{"formula": "W₃MoS₃Se₅", "sg": "P3m1", "xc": "GFN1-xTB (tight binding)", "remark": "doubtful: it relaxed to a cell whose proportions differ from the given one's by over 8%", "unit cell volume [Å³]": 218.8, "number of formula units Z": 1}
{"formula": "Mg₄TeSeS₁₀", "sg": "P1̄", "xc": "PBEsol", "unit cell volume [Å³]": 331.1, "number of formula units Z": 1, "volume per atom [Å³]": 20.70}
{"formula": "Zr₂O₃Se", "sg": "P2₁/m", "xc": "r2SCAN", "conventional cell volume (24 atoms) [Å³]": 356.9, "volume per atom [Å³]": 14.87}
{"formula": "carbonyl sulphide", "sg": "R3m", "xc": "rVV10", "conventional cell volume (hexagonal axes) [Å³]": 181.8, "number of atoms in the cell": 9}
{"formula": "tin(IV) oxide", "sg": "I4̄2d", "xc": "SevenNet-0 (machine-learned potential)", "volume of the unit cell [Å³]": 272.1, "number of formula units Z": 4}
{"formula": "SrFe₂Ge₂O₇", "sg": "Cmcm", "xc": "PBE+U", "unit cell volume [Å³]": 744.5, "number of atoms in the cell": 48}
{"formula": "MgLi₂SiSe₄", "sg": "I4̄2m", "xc": "HSE06", "cell volume V [Å³]": 373.6, "number of atoms in the cell": 16}
{"formula": "Sr₂Rh₃Bi₄", "sg": "Fmmm", "xc": "r2SCAN+rVV10", "volume of the unit cell [Å³]": 909.7, "number of atoms in the cell": 36}
{"formula": "ordered Mo₁.₅W₁.₅Si", "sg": "R32", "xc": "PBEsol", "cell volume V (hexagonal axes) [Å³]": 348.7, "number of atoms in the cell": 24, "volume per atom [Å³]": 14.53}
{"formula": "Rb₂LiCrI₆", "sg": "P3̄m1", "xc": "r2SCAN", "unit cell volume [Å³]": 392.5, "number of atoms in the cell": 10}
{"formula": "Sn₂Ge₃", "sg": "R3̄m", "xc": "PBEsol", "volume of the conventional unit cell (hexagonal axes) [Å³]": 825.7, "number of formula units Z": 6}
{"formula": "W₃O₈", "sg": "C2/m", "xc": "r2SCAN+U", "unit cell volume [Å³]": 350.0, "number of atoms in the cell": 22, "volume per atom [Å³]": 15.91}
{"formula": "D019 lanthanum trialuminide", "xc": "PBEsol", "volume of the conventional unit cell [Å³]": 173.4, "number of formula units Z": 2}
{"formula": "Au₂InGa₂Sn", "sg": "R3m", "xc": "r2SCAN+rVV10", "conventional cell volume (hexagonal axes) [Å³]": 383.2, "number of atoms in the cell": 18, "volume per atom [Å³]": 21.29}
{"formula": "Ni₁₂Sn₃Te₂", "sg": "Cmmm", "xc": "r2SCAN", "unit cell volume (Z = 4) [Å³]": 945.2}
{"formula": "CsLiZnO₂", "sg": "I4̄m2", "xc": "WC", "cell volume V [Å³]": 149.7, "number of formula units Z": 2}
{"formula": "BaRu₂GeAs", "sg": "I4mm", "xc": "HSE06", "volume of the unit cell (10 atoms) [Å³]": 207.9}
{"formula": "CdZn₂HgTe₄", "sg": "I4̄", "xc": "HSE06", "unit cell volume [Å³]": 511.5, "number of formula units Z": 2, "volume per atom [Å³]": 31.97}
{"formula": "RbKAlF₅", "sg": "Pmmm", "xc": "vdW-DF3-opt2", "unit-cell volume (Z = 1) [Å³]": 135.6}
{"formula": "Li₂HfN₂", "sg": "P3̄m1", "xc": "PBEsol", "conventional cell volume [Å³]": 48.73, "number of atoms in the cell": 5}
{"formula": "Mg₅Ag₆Pb", "sg": "Immm", "xc": "r2SCAN", "unit cell volume [Å³]": 453.3, "number of formula units Z": 2}
{"formula": "TlMg₅Cd₂InSe₈", "sg": "P2/m", "xc": "r2SCAN", "volume of the conventional unit cell [Å³]": 944.5, "number of atoms in the cell": 34}
{"formula": "NaLi₂AgTa₄O₁₂", "sg": "Immm", "xc": "r2SCAN", "cell volume [Å³]": 455.6, "number of formula units Z": 2}
{"formula": "Ba₃PbHf₂O₉", "sg": "P4/mmm", "xc": "PBEsol", "unit-cell volume [Å³]": 221.4, "number of formula units Z": 1}